Simulation summary

Within DFT-r2SCAN, Rb$_2$Na(O$_2$)$_4$ (space group No. 12) is found to have an absorption of a small sphere in water (400 to 700 nm) of 0.03 μm²/μm³ and an absorption of a small sphere in water (700 to 1350 nm) of 6.6 μm²/μm³.
Within a dielectric-dependent hybrid + SOC, the KTaO$_3$/BiLu$_{0.5}$Sc$_{0.5}$O$_3$ heterojunction (substrate: KTaO$_3$(001)) (remark: this method failed a lab check: barrier for electrons) is found to have an electron barrier from the first layer into the second of 0.887 eV.
Y$_2$PtN$_2$ (space group No. 139) was studied in DFT-r2SCAN, where its nearest neighbours (Pt–N) equals 2.10 Å and its nearest neighbours (Y–N) equals 2.29 Å.
Within r²SCAN+U, CsNiGaF$_6$ (space group No. 149) is found to have a magnetisation of 0.15 T.
RuP$_2$(101)/FeP$_2$(101) was studied in r²SCAN+rVV10 with HSE06 band edges, where its valence offset (film less substrate) equals 0.509 eV and its conduction offset (film less substrate) equals -0.0595 eV.
CsKCoCl4 (space group P21/m) was studied in r²SCAN+U+rVV10, where its net moment equals 0.0 μB/atom.
HfNH (space group No. 216) was studied in DFT-PBEsol, where its calculated band gap equals 1.9 eV.
Within DFT-r2SCAN, sodium bismuth disulfide (NaBiS$_2$) (space group No. 15) is found to have an energy of formation of -0.9 eV/atom.
Within DFT-r2SCAN, ZrNi4Sn (space group F-43m) is found to have an absorption of a small sphere in water (400 to 700 nm) of 11 μm²/μm³ and an absorption of a small sphere in water (700 to 1350 nm) of 3.4 μm²/μm³.
ScInSb$_2$S$_6$ (space group No. 160) (+3% biaxial strain in the (0001) plane, other dimensions held) was studied in rVV10, where its lowest optical phonon at the zone centre (negative if imaginary) equals -52.31 cm⁻¹.
Within DFT-HSE06, NaIr(SO4)2 (space group C2/m) is found to have a calculated least direct gap of 3.76 eV.
Na$_2$Se(110)/AgSbF$_6$(110) was studied in r²SCAN+rVV10 with HSE06 band edges, where its valence offset (film less substrate) equals 2.09 eV and its conduction offset (film less substrate) equals 1.70 eV.